Computed values

## samarium orthoantimonate in P21/c, No. 14
DFT-r2SCAN results
density: 7.16 g/cm³
energy above competing phases: -65 meV/atom

## Cs3KFeSe3 in P31c, No. 159
r2SCAN+rVV10 results
density: 4.02 g/cm³
cohesive energy: 3.17 eV/atom

## rock-salt hafnium mononitride, +1% uniaxial strain along [001]
DFT-PBEsol results
remark: without LO-TO splitting
top optical phonon: 507 cm⁻¹

## Ca2PdAu in Amm2, No. 38
DFT-r2SCAN results
net moment: 0.0 μB per atom